DFT results

Within r2SCAN+rVV10, melt-quenched amorphous Ge$_{6}$Sb$_{40}$Te$_{54}$ (remark: a learned potential made the glass) is found to have a S$_{vib}$(300 K) of 6.01 k_B per atom and a zero-point energy of 17.4 meV atom⁻¹.
amorphous In70Sn30 oxide was studied in r2SCAN+rVV10 (remark: a learned potential made the glass), where its S$_{vib}$(300 K) equals 2.61 k_B per atom and its zero-point energy equals 62.8 meV atom⁻¹.